compound, space group, theory, result
SrMg2O3, "Immm, no. 71", SevenNet-l3i5 (machine-learned potential), volume of the unit cell 151.1 Å³; number of atoms in the cell 12; volume per atom 12.60 Å³
Hf3MoC4, "Pm-3m, no. 221", PBEsol, unit cell volume 93.09 Å³; number of formula units Z 1
CoNiP2, "Pmma, no. 51", LDA, volume of the unit cell 92.62 Å³; number of atoms in the cell 8
SrRu2GeAs, "I4mm, no. 107", PBEsol, unit-cell volume (10 atoms) 186.4 Å³
Sc6HfZrCu4, "I4/mmm, no. 139", PBEsol, unit cell volume 443.1 Å³; number of atoms in the cell 24
SiGe, "Ama2, no. 40", MS2, unit cell volume 342.3 Å³; number of formula units Z 8
Au2AgIn, I4/mmm, r2SCAN, unit cell volume (Z = 2) 147.1 Å³
Ce2MnN3, "Immm, no. 71", r2SCAN, unit cell volume 164.9 Å³; number of atoms in the cell 12